Computed values

We ran r²SCAN on SrMgF4 (Cmcm) and found that its electronic dielectric constant is 2.09, its lowest Γ-point optical vibrational wavenumber is -111 cm-1 and its highest phonon frequency at Γ with the non-analytical term correction is 653 cm-1.
We ran r²SCAN on TaO2(ClO2) (P21) and found that its electronic dielectric constant is 4.08.